First-principles data

With r²SCAN+rVV10, we obtain for Sr8RhAg2 (C2/m) a site moments (Rh) of 0.04 μB. Calculations on substitutional Si on the Ga site in ordered Ga0.5Al0.5P (P-4m2) with hybrid DFT (HSE06) yield a transition level above valence band (+1/0) of 2.22 eV and a transition level below conduction band (+1/0) of 0.07 eV. With r²SCAN+rVV10 with HSE06 band edges, we obtain for F on Se's site in ZnIn2TeSe3 (P1) (site 1a at 0.65 0.62 0.75, in the growth that favours it most) a formation energy with Fermi level at valence band top (charge +1) of 0.34 eV, a formation energy with Fermi level at valence band top (charge -1) of 2.38 eV and a formation energy with Fermi level at valence band top (charge -2) of 4.69 eV. With optPBE-vdW, we obtain for Ba2LuPO6 (Fm-3m) (+1.6% biaxial strain in the (001) plane) a lowest optical phonon at the zone centre (negative if imaginary) of 128.4 cm⁻¹. Calculations on PrRhO3 (Pnma) with DFT (r2SCAN) (remark: without LO-TO splitting) yield a highest zone-center phonon frequency of 613 cm-1. Calculations on Zr2Co2Ag (Immm) with EAM (force field) (remark: doubtful: it relaxed to a cell whose proportions differ from the given one's by over 8%) yield a lowest optical phonon at the zone centre (negative if imaginary) of 13.87 cm⁻¹. With DFT (r2SCAN), we obtain for BaRu(AsO4)2 (P-3) a rms displacement at 298 K (Ba, c) of 0.114 Å, a rms displacement at 298 K (Ba, perpendicular to c) of 0.119 Å, a rms displacement at 298 K (Ru, c) of 0.084 Å, a rms displacement at 298 K (As, c) of 0.093 Å and a rms displacement at 298 K (As, perpendicular to c) of 0.081 Å. Calculations on LiPdCd2 (Fm-3m) with DFT (r2SCAN) yield a colour CIELAB (L*) of 92, a colour CIELAB (a*) of -2, a colour CIELAB (b*) of 34 and a colour CIELAB (C*) of 34. Calculations on RaHf(AsO4)2 (C2/m) with r²SCAN shifted to the HSE06 gap yield a refractive index at long wavelengths of 1.72, an electronic permittivity of 2.96, a refractive index at 589 nm of 1.74, a birefringence at long wavelengths of 0.039, a birefringence at 589 nm of 0.040 and a Abbe number of 53. Calculations on Ta4Nb3W (Pmna) with DFT (r2SCAN) yield a states at the Fermi level of 1.14 per eV per atom. With DFT (r2SCAN), we obtain for DyMg (Pm-3m) an elastic constant (C11) of 53.1 GPa, an elastic constant (C12) of 36.9 GPa and an elastic constant (C44) of 40.9 GPa. With r²SCAN+SOC, we obtain for free carriers (electrons) in SrCuP (P6_3/mmc) (remark: The undoped crystal's own electrons and holes change the coefficient by 10 μV/K or more up to 10²⁰ per cm³ at 300 K, up to 10²⁰ at 600 K and up to 10²¹ at 900 K, and the second set's often at heavier doping and lower temperature too. Those values, of which some even have their sign reversed, hang on the overlap, and on giving electrons and holes the same relaxation time. r2SCAN can close a real gap. HSE06 gives these bands a gap of 0.35 eV) a Seebeck coefficient at 900 K (doping 1e+18 per cm³) of 16 μV/K, a Seebeck coefficient at 900 K (doping 1e+19 per cm³) of 13 μV/K, a Seebeck coefficient at 900 K (doping 1e+20 per cm³) of -17 μV/K and a Seebeck coefficient at 900 K (doping 1e+21 per cm³) of -105 μV/K.